First-principles data

[DFT-r2SCAN] Ba2Au3Sn4Bi (P-4m2, #115): negative ratio of transverse to axial strain = 0.37, crystal density = 9.14 g/cm3, bulk modulus B = 59.1 GPa
[DFT-r2SCAN] Ca2RuCu3Ge4 (P-4m2): negative ratio of transverse to axial strain = 0.34, crystal density = 6.36 g/cm3, bulk modulus B = 95.5 GPa, longitudinal acoustic velocity = 4.73 km s⁻¹